DFT results

r²SCAN+rVV10, harmonic, at constant volume predicts that Sr3Ge2O7 (P21/c) has a harmonic phonon specific heat C_ph at 298 K using the r2SCAN functional of 235 J/(mol K).
r²SCAN+rVV10, harmonic, at constant volume predicts that AsB₅P₄ (I4̄) has a harmonic phonon specific heat C_ph at 298 K using the r2SCAN functional of 149 J/(mol K).
r²SCAN, harmonic, at constant volume gives Nb2CS MAX phase (P63/mmc) a harmonic phonon specific heat C_ph at 298 K using the r2SCAN functional of 82.0 J/(mol K).
r²SCAN, harmonic, at constant volume gives AsN₃Th₃ (R3m) a harmonic phonon specific heat C_ph at 298 K using the r2SCAN functional of 151.2 J/(mol K).
r²SCAN, harmonic, at constant volume gives O₅Ru₂ (C2/c) a harmonic phonon specific heat C_ph at 298 K using the r2SCAN functional of 126.7 J/(mol K).
r²SCAN+rVV10, harmonic, at constant volume predicts that La5SbTe4 (R-3m) (element: Te) has a harmonic phonon specific heat C_ph at 298 K using the r2SCAN functional of 244 J/(mol K).
r²SCAN, harmonic, at constant volume gives Ca2PtO4 (Cmmm) a harmonic phonon specific heat C_ph at 298 K using the r2SCAN functional of 135.8 J/(mol K).
r²SCAN, harmonic, at constant volume predicts that NdOSbZn (P4/nmm) (element: Zn) has a harmonic phonon specific heat C_ph at 298 K using the r2SCAN functional of 91.2 J/(mol K).
r²SCAN, harmonic, at constant volume gives Sr3Ta4O12 (Im-3) a harmonic phonon specific heat C_ph at 298 K using the r2SCAN functional of 376 J/(mol K).
r²SCAN+rVV10, harmonic, at constant volume gives AgScSe2 (R3m) (element: Ag) a harmonic phonon specific heat C_ph at 298 K using the r2SCAN functional of 95.2 J/(mol K).
r²SCAN, harmonic, at constant volume gives alpha-MnAs (P63/mmc) a harmonic phonon specific heat C_ph at 298 K using the r2SCAN functional of 47.2 J/(mol K). In the lab, MnAs (P63/mmc) shows a heat capacity of 70.2 J/(mol K) (298.15 K).
r²SCAN, harmonic, at constant volume gives C₂O₃Sc₆ (C2/m) a harmonic phonon specific heat C_ph at 298 K using the r2SCAN functional of 218 J/(mol K).
r²SCAN+rVV10, harmonic, at constant volume predicts that As₂HgS₄ (C2) (remark: relaxed again to a volume 9% smaller than its try's) has a harmonic phonon specific heat C_ph at 298 K using the r2SCAN functional of 159.6 J/(mol K).
r²SCAN, harmonic, at constant volume gives AgBeHgInTe₄ (I4̄) a harmonic phonon specific heat C_ph at 298 K using the r2SCAN functional of 189.6 J/(mol K).
r²SCAN+rVV10, harmonic, at constant volume gives Cu₃GaTe₄ (Pmn2₁) a harmonic phonon specific heat C_ph at 298 K using the r2SCAN functional of 192.0 J/(mol K).
r²SCAN+rVV10, harmonic, at constant volume predicts that Ag₂GeHgS₃Te (Cm) has a harmonic phonon specific heat C_ph at 298 K using the r2SCAN functional of 186.4 J/(mol K).
r²SCAN, harmonic, at constant volume predicts that Be₂Nb₃Si₂ (Immm) has a harmonic phonon specific heat C_ph at 298 K using the r2SCAN functional of 135.8 J/(mol K).
r²SCAN, harmonic, at constant volume gives Hg2Ga4GeSiP8 (Pm) a harmonic phonon specific heat C_ph at 298 K using the r2SCAN functional of 349 J/(mol K).
r²SCAN+rVV10, harmonic, at constant volume gives SbSn₃Y₂ (I4₁/amd) a harmonic phonon specific heat C_ph at 298 K using the r2SCAN functional of 145.2 J/(mol K).
r²SCAN, harmonic, at constant volume gives AlNOZn (R3m) a harmonic phonon specific heat C_ph at 298 K using the r2SCAN functional of 69.2 J/(mol K).
r²SCAN, harmonic, at constant volume gives Ga₃Os (P4₂/mnm) a harmonic phonon specific heat C_ph at 298 K using the r2SCAN functional of 94.0 J/(mol K).
r²SCAN, harmonic, at constant volume gives BNZr₂ (Cmcm) a harmonic phonon specific heat C_ph at 298 K using the r2SCAN functional of 76.8 J/(mol K).
r²SCAN, harmonic, at constant volume gives Mo₂O₃ (R3̄c) a harmonic phonon specific heat C_ph at 298 K using the r2SCAN functional of 90.0 J/(mol K).
r²SCAN, harmonic, at constant volume predicts that Mo₂Ta₅W₅ (P4/mmm) has a harmonic phonon specific heat C_ph at 298 K using the r2SCAN functional of 283 J/(mol K).
r²SCAN+rVV10, harmonic, at constant volume predicts that KSiB3 (R-3m) has a harmonic phonon specific heat C_ph at 298 K using the r2SCAN functional of 79.5 J/(mol K).
r²SCAN, harmonic, at constant volume gives AsMnNi₅ (P4/mmm) a harmonic phonon specific heat C_ph at 298 K using the r2SCAN functional of 161.0 J/(mol K).
r²SCAN, harmonic, at constant volume predicts that hexagonal La₂O₃ (P3̄m1) has a harmonic phonon specific heat C_ph at 298 K using the r2SCAN functional of 107.5 J/(mol K). Measurements on La2O3 (P-3m1) find a heat capacity of 108.78 J/(mol K) (298 K).
r²SCAN, harmonic, at constant volume gives N₆Ta₅ (P6₃/mcm) a harmonic phonon specific heat C_ph at 298 K using the r2SCAN functional of 202 J/(mol K).
r²SCAN, harmonic, at constant volume gives Ge₄Sc₅ (Pnma) a harmonic phonon specific heat C_ph at 298 K using the r2SCAN functional of 210.6 J/(mol K).
r²SCAN, harmonic, at constant volume gives Al₁₂La₅ (I4̄m2) a harmonic phonon specific heat C_ph at 298 K using the r2SCAN functional of 389 J/(mol K).
r²SCAN, harmonic, at constant volume gives Na3In2 (P4132) a harmonic phonon specific heat C_ph at 298 K using the r2SCAN functional of 122.0 J/(mol K).
r²SCAN, harmonic, at constant volume gives InSc₄Zn₃ (R3̄m) a harmonic phonon specific heat C_ph at 298 K using the r2SCAN functional of 189.6 J/(mol K).